{"formula": "ScZrMoO₆ (scandium zirconium molybdenum oxide)", "sg": "P4₂nm, No. 102", "case": "at 600 K", "xc": "r²SCAN+U", "frequency below which heat is carried in 100 nm grains (50%) [cm-1]": 101, "frequency below which heat is carried in 100 nm grains (90%) [cm-1]": 259}
{"formula": "Zn₂CoTeO₆", "sg": "C2/c, No. 15", "case": "at 600 K", "xc": "r²SCAN+U", "frequency below which heat is carried in 100 nm grains (50%) [cm-1]": 66, "frequency below which heat is carried in 100 nm grains (90%) [cm-1]": 156}
{"formula": "Ag₃Sn₂Ge₃P₆", "sg": "I4̄3m, No. 217", "case": "at 600 K", "xc": "r2SCAN meta-GGA", "frequency below which heat is carried in 100 nm grains (50%) [cm-1]": 36, "frequency below which heat is carried in 100 nm grains (90%) [cm-1]": 302}
{"formula": "LiEuPS4", "sg": "I41/acd", "case": "at 300 K", "xc": "r2SCAN meta-GGA", "frequency below which heat is carried in 100 nm grains (50%) [cm-1]": 30, "frequency below which heat is carried in 100 nm grains (90%) [cm-1]": 101}
{"formula": "TaO2I", "sg": "Cmcm", "case": "at 300 K", "xc": "r²SCAN+rVV10", "frequency below which heat is carried in 100 nm grains (50%) [cm-1]": 82, "frequency below which heat is carried in 100 nm grains (90%) [cm-1]": 288}
{"formula": "Mn₃Cr₂Si₃O₁₂", "sg": "Ia3̄d, No. 230", "case": "at 300 K", "xc": "r²SCAN+U", "frequency below which heat is carried in 100 nm grains (50%) [cm-1]": 79, "frequency below which heat is carried in 100 nm grains (90%) [cm-1]": 380}
{"formula": "MoN₂ (molybdenum nitride)", "sg": "P6̄m2, No. 187", "case": "at 600 K", "xc": "r2SCAN meta-GGA", "frequency below which heat is carried in 100 nm grains (50%) [cm-1]": 210, "frequency below which heat is carried in 100 nm grains (90%) [cm-1]": 313}
{"formula": "Na₄SiO₄", "sg": "P1̄, No. 2", "case": "at 600 K", "xc": "r2SCAN meta-GGA", "frequency below which heat is carried in 100 nm grains (50%) [cm-1]": 76, "frequency below which heat is carried in 100 nm grains (90%) [cm-1]": 257}
{"formula": "TaS4", "sg": "C2/c", "case": "at 600 K", "xc": "r²SCAN+rVV10", "frequency below which heat is carried in 100 nm grains (50%) [cm-1]": 50, "frequency below which heat is carried in 100 nm grains (90%) [cm-1]": 111}
{"formula": "Lu(OH)₂Cl", "sg": "P2₁/m, No. 11", "case": "at 300 K", "xc": "r²SCAN+rVV10", "frequency below which heat is carried in 100 nm grains (50%) [cm-1]": 73}
{"formula": "Ba₃LaScS₆ (barium lanthanum scandium sulfide)", "sg": "R3̄c, No. 167", "case": "at 300 K", "xc": "r²SCAN+rVV10", "frequency below which heat is carried in 100 nm grains (50%) [cm-1]": 48, "frequency below which heat is carried in 100 nm grains (90%) [cm-1]": 165}
{"formula": "CaLaCrTiO6", "sg": "Pc", "case": "at 300 K", "xc": "r²SCAN+U", "frequency below which heat is carried in 100 nm grains (50%) [cm-1]": 77, "frequency below which heat is carried in 100 nm grains (90%) [cm-1]": 353}